Computed values

| formula | symmetry | functional | remark | result |
|---|---|---|---|---|
| C2 Sb1 Sc4 Te1 | P$\bar{6}$m2 | PET-MAD-S 1.6 (machine-learned potential) | - | cell volume 145.0 Å³; number of formula units Z 1; volume per atom 18.12 Å³ |
| LuMgNiAl3 | Cmcm | GGA-PBE | - | volume of the unit cell 427.4 Å³; number of atoms in the cell 24 |
| Cu6 La2 Si3 | P$\bar{6}$2m | r²SCAN | - | volume of the conventional unit cell (Z = 1) 189.1 Å³; volume per atom 17.19 Å³ |
| Al2 B1 In1 P4 | Cm | r²SCAN | - | conventional cell volume 309.4 Å³; number of formula units Z 2; volume per atom 19.34 Å³ |
| Al1 In2 N6 Sc3 | C2/m | SevenNet-0+D3(BJ) (machine-learned potential) | - | conventional cell volume (Z = 2) 268.6 Å³; volume per atom 11.19 Å³ |
| Ti2As | P-62m | PET-MAD-S 1.6 (machine-learned potential) | - | cell volume (9 atoms) 144.1 Å³ |
| ZrSn3F10 | Cmcm | r²SCAN | - | unit cell volume 834.4 Å³; number of atoms in the cell 56; volume per atom 14.90 Å³ |
| Ga1 In3 Se4 | Cm | PET-OMAD-S+D3(BJ) (machine-learned potential) | - | unit cell volume 841.8 Å³; number of atoms in the cell 32 |
| V4GaGeC2 | P-6m2 | AM05 | - | cell volume V 92.10 Å³; number of atoms in the cell 8 |
| Ge1 Hf1 N2 O1 | I4mm | SevenNet-0+D3(BJ) (machine-learned potential) | - | cell volume (10 atoms) 153.1 Å³; volume per atom 15.31 Å³ |
| Ca3 Ge1 O1 | Imma | HSE | - | cell volume V (20 atoms) 420.3 Å³ |
| Co3 Ni2 Si10 | C2/m | PET-OMat-S (machine-learned potential) | - | cell volume 387.4 Å³; number of formula units Z 2 |
| C10H16BrCuN4S2 | C2/c | r2SCAN+rVV10 | - | unit-cell volume (136 atoms) 1474 Å³; volume per atom 10.84 Å³ |
| Ir1 O6 Sr2 Zr1 | C2/m | HSE | - | unit-cell volume 258.9 Å³; number of formula units Z 2; volume per atom 12.95 Å³ |
| Al2 As1 B1 P2 | P3m1 | r²SCAN | - | unit-cell volume (Z = 1) 110.2 Å³; volume per atom 18.36 Å³ |
| Pb2 S1 Se1 | P4/nmm | rVV10 | - | unit cell volume 231.5 Å³; number of formula units Z 2 |
| Sr2GeSe4 | Ama2 | SevenNet-0 (machine-learned potential) | - | cell volume (Z = 4) 843.1 Å³ |
| Ga2 Po3 Te1 Zn1 | Cm | r²SCAN | - | unit cell volume (Z = 2) 458.2 Å³ |
| HfSiO4 | P2 | GGA-PBE | - | unit cell volume 333.2 Å³; number of formula units Z 3 |
| As1 Te1 | Fm$\bar{3}$m | r2SCAN+rVV10 | - | cell volume V 202.8 Å³; number of atoms in the cell 8; volume per atom 25.35 Å³ |
| Sc2 Y1 | I4/mmm | GGA-PBEsol | - | volume of the unit cell 155.5 Å³; number of atoms in the cell 6 |
| CaMgS2 | Cmcm | DFT-LDA | - | unit-cell volume 336.3 Å³; number of formula units Z 4 |
| Ga1 In1 V10 | C2/m | TM | doubtful: the cell isn't fully relaxed | unit cell volume (24 atoms) 334.7 Å³ |
| O2 Pd1 | P$\bar{3}$m1 | r2SCAN+rVV10 | - | cell volume (3 atoms) 33.36 Å³; volume per atom 11.12 Å³ |
| Li2 S4 Sn1 Zn1 | I$\bar{4}$2m | HSE06+D3 | - | unit cell volume 321.6 Å³; number of atoms in the cell 16; volume per atom 20.10 Å³ |
| Ca2 I1 P2 Sc1 | P$\bar{3}$m1 | r²SCAN | - | cell volume V (6 atoms) 152.3 Å³; volume per atom 25.39 Å³ |
| Li6 Sb1 | Immm | GGA-PBE | - | unit cell volume 561.7 Å³; number of atoms in the cell 28 |
| ScCo2Sn | Fm-3m | r²SCAN | - | volume of the conventional unit cell (Z = 4) 240.5 Å³; volume per atom 15.03 Å³ |
| alpha-TeO$_{2}$ | P4$_{1}$2$_{1}$2 | r²SCAN | - | cell volume 180.8 Å³; number of formula units Z 4; volume per atom 15.07 Å³ |
| A15 V$_{3}$Ge | - | r2SCAN+D4 | - | unit cell volume (Z = 2) 105.4 Å³; volume per atom 13.18 Å³ |
| O6 Sn1 Sr2 Ti1 | P4/mmm | r²SCAN | - | conventional cell volume 127.2 Å³; number of atoms in the cell 10; volume per atom 12.72 Å³ |
| Ga1 In1 P1 Sb1 | P3m1 | GGA-PBEsol | - | conventional cell volume 107.9 Å³; number of atoms in the cell 4 |